r2SCAN+rVV10 gives YZrGe2 [No. 57] a cell volume (16 atoms) of 327.4 Å³.
SevenNet-0 (machine-learned potential) gives Sc3GaO6 [No. 146] a unit cell volume (hexagonal axes, 30 atoms) of 344.1 Å³ and a volume per atom of 11.47 Å³.
r2SCAN predicts that In2AlSb3 [No. 156] has a cell volume (6 atoms) of 199.5 Å³.
PBEsol gives La2NiPtPd4B [No. 107] a unit cell volume of 296.7 Å³ and a number of formula units Z of 2.